Crystal; Symmetry; Method; Electron lifetime at 2 eV (G0W0 on PBEsol) [fs]; PBEsol+G₀W₀ inelastic mean free path (IMFP) of 2 eV electrons [nm]; PBEsol+G₀W₀ inelastic mean free path (IMFP) of 5 eV electrons [nm]; PBEsol+G0W0 quasiparticle lifetime of holes 2 eV below the Fermi level [fs]; Hole inelastic mean free path at 2 eV (G0W0 on top of PBEsol) [nm]; Majority-to-minority electron IMFP ratio λ↑/λ↓ at 2 eV from G₀W₀ with a PBEsol starting point
Fe2Pd; I4/mmm; G0W0 from PBEsol; 1.8; 0.7; 1.2; 2.9; 0.6; 30.4